First-principles data

When Nb3Fe3H (space group Fd-3m) is calculated with DFT-r2SCAN, the volume is 13 Å³ per atom. We ran DFT-r2SCAN on FeSi4P4 (space group P1) and found that its electronic permittivity is 14.7, its ionic permittivity is 3.31, its refractive index is 3.83, its birefringence is 0.184, its reflectance below the gap is 0.343 and its electronic polarisability is 28.0 Å³ per formula unit. We ran HSEsol on Ba4In6O13 (space group Iba2) and found that its net moment is 0.0 μB per atom. When Mg2Be8Se7S3 (space group P-4m2) is calculated with DFT-HSE06, the theoretical least direct gap is 3.50 eV. When AuAsTe2 (space group P4/mmm) is calculated with r2SCAN+rVV10, the electrons per atom (filled shells, Au 5d) is 9.6, the band centre from the Fermi level (filled shells, Au 5d) is -4.53 eV, the electrons per atom (filled shells, As 4s) is 1.9, the band centre from the Fermi level (filled shells, As 4s) is -10.90 eV, the electrons per atom (filled shells, As 4p) is 3.3 and the band centre from the Fermi level (filled shells, As 4p) is -3.73 eV. When Sr8Rh2P (space group C2/m) is calculated with DFT-r2SCAN, the energy above hull is 88 meV/atom, the cohesive energy is 2.94 eV/atom and the density is 3.55 g/cm³. We ran DFT-r2SCAN on SrCo2AsP (space group I4mm) and found that its colour CIELAB (L*) is 71, its colour CIELAB (a*) is -2, its colour CIELAB (b*) is 11 and its colour CIELAB (C*) is 11. When CrFe3Pt12 (space group P4/mmm) is calculated with DFT-HSE06, the theoretical band gap is 0.0 eV. When the (101) surface of CaZn2Ge2 (space group I4/mmm) (ending in Ca over Zn and, on the other side, ending in Zn over Ge) is calculated with DFT-r2SCAN, the mean surface energy is 0.82 J/m² and the mean tensile surface stress averaged over directions is 1.3 N/m. We ran DFT-HSE06 on LaYRhGe (space group Amm2) and found that its theoretical band gap is 0.0 eV. We ran r2SCAN+U on BaLaMnNbO6 (space group P1) and found that its elastic constant (C11) is 247 GPa, its elastic constant (C12) is 105 GPa, its elastic constant (C13) is 93.4 GPa, its elastic constant (C22) is 221 GPa, its elastic constant (C23) is 90.0 GPa and its elastic constant (C33) is 216 GPa. When CaIn2O4 (space group Fd-3m) is calculated with DFT-r2SCAN, the strongest infrared line is 348 cm-1, the strongest infrared line's intensity is 3096 km/mol, the total infrared intensity is 4222 km/mol and the highest polar longitudinal frequency is 588 cm-1.